Q: What does r2SCAN+rVV10 give for the calcium rhodium boride Ca2RhB in R3m, rhombohedral?
A: The product of resistivity and electron mean free path along the least favourable axis is 36.6 ×10⁻¹⁶ Ω m².

Q: What does r²SCAN give for Nb4W5 intermetallic in I4/mmm, tetragonal?
A: The product of resistivity and electron mean free path along the least favourable axis is 9.36 ×10⁻¹⁶ Ω m².

Task: estimate the r²SCAN result for the ytterbium platinum oxide YbPtO3 in Cmcm, orthorhombic.
Answer: product of resistivity and electron mean free path along the least favourable axis 273 ×10⁻¹⁶ Ω m²

Task: estimate the r²SCAN result for the ytterbium ruthenium phosphide YbRu2P2 in I4/mmm, tetragonal.
Answer: product of resistivity and electron mean free path along the least favourable axis 18.6 ×10⁻¹⁶ Ω m²

Q: What does r²SCAN give for Sc4Ir2Zn intermetallic in R-3m, rhombohedral?
A: The product of resistivity and electron mean free path along the least favourable axis is 15.8 ×10⁻¹⁶ Ω m².

Q: What does r²SCAN give for Sr2Ag2Au intermetallic in C2/m, monoclinic?
A: The product of resistivity and electron mean free path along the least favourable axis is 32.1 ×10⁻¹⁶ Ω m².

Task: estimate the r²SCAN result for Nb4BTe5 in C2/m, monoclinic.
Answer: product of resistivity and electron mean free path along the least favourable axis 167 ×10⁻¹⁶ Ω m²

Q: What does r²SCAN give for Sc2Pd3Al9 in C2/c?
A: The product of resistivity and electron mean free path along the least favourable axis is 53.0 ×10⁻¹⁶ Ω m² and the charge-current spin polarization P_j is 42 %.

Task: estimate the r²SCAN result for TiNbMo intermetallic in Fmm2, orthorhombic.
Answer: product of resistivity and electron mean free path along the least favourable axis 8.83 ×10⁻¹⁶ Ω m²

Q: What does r²SCAN give for Ca2Ag3InSn4 in P-4m2?
A: The product of resistivity and electron mean free path along the least favourable axis is 139 ×10⁻¹⁶ Ω m².

Q: What does r²SCAN give for BaPd4SbAs2 in P4/mmm, tetragonal?
A: The product of resistivity and electron mean free path along the least favourable axis is 22.4 ×10⁻¹⁶ Ω m².

Q: What does r²SCAN give for Y5BiS4 in C2/m?
A: The product of resistivity and electron mean free path along the least favourable axis is 29.2 ×10⁻¹⁶ Ω m².